ZrTiSi4 (space group Pm, monoclinic) | DFT (r2SCAN) | volume of the unit cell 92.91 Å³ | number of formula units Z 1
Ba2Y2O5 (space group C2/m) | DFT (PBEsol) | volume of the unit cell (18 atoms) 305.0 Å³ | volume per atom 16.95 Å³
Ni2Pt3CoFe2 (space group Cmmm, orthorhombic) | DFT (PBEsol) | volume of the unit cell (Z = 2) 201.2 Å³
GaHf24Ge15 (space group Imm2, orthorhombic) | DFT (r2SCAN) | volume of the unit cell 1501 Å³ | number of formula units Z 2 | volume per atom 18.76 Å³
Sn2KCsO3 (space group C2, monoclinic) | hybrid DFT (HSE06) | volume of the unit cell 682.9 Å³ | number of formula units Z 4 | volume per atom 24.39 Å³
Al4W2La (space group I4/mmm, tetragonal) | optB88-vdW | volume of the unit cell 255.3 Å³ | number of atoms in the cell 14
Ta3Ba4NaO12 (space group Im-3m, cubic) | DFT (r2SCAN) | volume of the unit cell (40 atoms) 568.3 Å³
RuAl2 (space group I4/mmm) | DFT (r2SCAN) | volume of the unit cell 82.22 Å³ | number of formula units Z 2